Crystal	Symmetry	Method	Result
gamma-lithium iron(III) oxide	-	GGA-PBE	conventional cell volume (16 atoms) 147.7 Å³
Sr2TiVO6	P4/mmm, no. 123	r²SCAN	unit cell volume 116.2 Å³; number of atoms in the cell 10; volume per atom 11.62 Å³
Sc2Pt3Bi	P4/mmm	r²SCAN	unit-cell volume 114.7 Å³; number of atoms in the cell 6
NaAsSe2	Pbca	PBE0	unit cell volume 1758 Å³; number of atoms in the cell 64; volume per atom 27.47 Å³
Ta2NbN3	P-62m, no. 189	GGA-PBE	volume of the conventional unit cell (Z = 1) 69.10 Å³
In2AlAs3	I-4m2, no. 119	GGA-PBE	unit cell volume 328.8 Å³; number of atoms in the cell 12
yttrium(III) sulfide	P-3m1, no. 164	r²SCAN+rVV10	conventional cell volume 125.9 Å³; number of atoms in the cell 5
nickel metavanadate	P-1, no. 2	r²SCAN+rVV10	unit cell volume 285.1 Å³; number of formula units Z 3
Cs3Sn2Br5Cl2	I4/mmm, no. 139	r²SCAN+rVV10	unit cell volume 951.6 Å³; number of atoms in the cell 24
HfCo2In	Fm-3m, no. 225	optB86b-vdW	unit-cell volume (16 atoms) 237.0 Å³
CsCdAs3O6	R3, no. 146	r²SCAN	unit cell volume (hexagonal axes, 33 atoms) 663.5 Å³
Pr12Ni6Ge	Im-3, no. 204	r²SCAN	cell volume V 1018 Å³; number of formula units Z 2
LaPtSn2Si	I4mm, no. 107	r²SCAN+SOC	unit cell volume (10 atoms) 229.3 Å³
Li2Al2SiS6	Fdd2, no. 43	r²SCAN	unit cell volume (88 atoms) 1874 Å³
BaAu2O4	I41/a, no. 88	HISS+SOC	volume of the unit cell (Z = 4) 422.1 Å³; volume per atom 15.07 Å³
perovskite-type ErRh3C	-	r²SCAN	volume of the unit cell (Z = 1) 70.75 Å³
cubic HfO2	Fm-3m	AM05	volume of the unit cell 127.6 Å³; number of atoms in the cell 12
calcium magnesium silicide	Pnma, no. 62	r²SCAN	conventional cell volume (Z = 4) 273.6 Å³; volume per atom 22.80 Å³
Cs2MnGaH6	P-3m1, no. 164	r²SCAN	volume of the unit cell (10 atoms) 157.1 Å³
Ti4WCu3	P4/mmm, no. 123	PET-OMat-S (machine-learned potential)	unit cell volume (8 atoms) 120.2 Å³; volume per atom 15.02 Å³
BaRhSn	Pnma, no. 62	r²SCAN	cell volume (12 atoms) 308.8 Å³
BeSiS3	P42/mnm, no. 136	r²SCAN+rVV10	unit cell volume (20 atoms) 371.2 Å³
Pb2Se2VO8Cl	P21, no. 4	r²SCAN	cell volume V 442.3 Å³; number of formula units Z 2; volume per atom 15.80 Å³
Pd3AlGa2O6	C2/m, no. 12	r²SCAN	cell volume (Z = 2) 263.2 Å³
InAl2N3	Cc, no. 9	PET-OMat-S (machine-learned potential)	unit cell volume (Z = 4) 292.9 Å³
HfZr2TiO8	P-42m	PET-OMat-S (machine-learned potential)	cell volume V (12 atoms) 132.5 Å³
CsKLi2ZrSe4	P2, no. 3	r²SCAN	unit cell volume 279.2 Å³; number of formula units Z 1
TiNbCrMn	F-43m, no. 216	r²SCAN	unit-cell volume 229.0 Å³; number of atoms in the cell 16
Re5Ga	Cmmm	optB88-vdW	unit cell volume 179.4 Å³; number of formula units Z 2
CrHf3Se6	R-3	r²SCAN	cell volume (hexagonal axes) 694.2 Å³; number of formula units Z 3
Na2Ca2N	R-3m	r²SCAN	cell volume V (hexagonal axes, 15 atoms) 433.5 Å³
Sc5SiSe4	I4/m	DFT-LDA	cell volume V 387.0 Å³; number of formula units Z 2